PET-OMat, harmonic, at constant volume, on a structure that the potential relaxed and DFT didn't run on monoclinic MnScThO₅ (space group C2/m) finished: constant-volume heat capacity C_V at 298 K (MLIP, harmonic approximation) = 158.4 J/(mol K)